Simulation summary

formula; symmetry; system; theory; remark; formation energy with Fermi level in mid gap [eV]
ScAsS3; Pnma; interstitial S, in the growth that favours it most; r2SCAN+rVV10 with HSE06 band edges; further charges may be stable; 1.17
wurtzite aluminum nitride; P63mc, No. 186; W substitutional on Al, growth conditions most conducive to defect formation; r2SCAN with HSE06 band edges; -; 3.22